Calculated properties

According to r2SCAN+U, BaPb3Fe2Nb2O12 in Aem2 has a volume of 13.2 Å³ per atom.
According to r²SCAN, orthorhombic Pd$_{2}$CaAs in Pnma has a volume of 18.5 Å³ per atom.
At the r²SCAN level, triclinic Cu$_{3}$Ag$_{2}$O$_{6}$ in P$\bar{1}$ shows a volume of 12.4 Å³ per atom.
According to GGA-PBEsol, trigonal CuNi$_{2}$Co$_{7}$ in P3m1 has a volume of 10.4 Å³ per atom.
According to r²SCAN, orthorhombic Be$_{2}$CoB in Pnma has a volume of 7.6 Å³ per atom.
At the GGA-PBEsol level, BeZn2SeTe2 in P63mc shows a volume of 24.1 Å³ per atom.
At the r²SCAN level, rhombohedral SnLa$_{2}$SrO$_{6}$ in R$\bar{3}$ shows a volume of 15.6 Å³ per atom.
At the r²SCAN level, Ge2BiSbSe5 in Cm (+0.5% uniaxial strain along [100]) shows a volume of 27.7 Å³ per atom.